First-principles data

Ag3WCl8 in C222, No. 21; r2SCAN+U+rVV10; site moments (W): 0.64 μB
NaCa2VF8 in Cmmm, No. 65; r2SCAN+U; site moments (V): 1.54 μB
Na2BaPuCl8 in P2/m, No. 10; r2SCAN+rVV10; site moments (Pu): 3.98 μB
Tl2Nb6VCl18 in R-3, No. 148; r2SCAN+U; site moments (V): 2.55 μB
Na2CuP4O12 in C2/c, No. 15; r2SCAN meta-GGA; site moments (Cu): 0.74 μB
FrMnFeF6 in Imma, No. 74; r2SCAN+U; site moments (Mn): 4.18 μB; site moments (Fe): -4.05 μB
KBaAmWO6 in F-43m, No. 216; r2SCAN meta-GGA; site moments (Am): 5.29 μB; site moments (W): 0.05 μB
Ti4Pt2O in Fd-3m, No. 227; r2SCAN meta-GGA; site moments (Pt): 0.04 μB
Ta3Mn2Fe in P4/mmm, No. 123; r2SCAN meta-GGA; site moments (Mn): -0.07 μB; site moments (Fe): 1.45 μB
Ta6VMn5 in Cmmm, No. 65; r2SCAN meta-GGA; site moments (V): 1.05 μB
Na2Sc2PaSe6 in C2/m, No. 12; r2SCAN+rVV10; site moments (Pa): 0.94 μB
CeTcAsN in P4/nmm, No. 129; r2SCAN meta-GGA; site moments (Ce): -0.04 μB; site moments (Tc): 0.79 μB; site moments (As): -0.04 μB